Computed values

NpCu2Si2 [I4/mmm, #139]; DFT (r2SCAN); unit cell volume (Z = 2): 158.8 Å³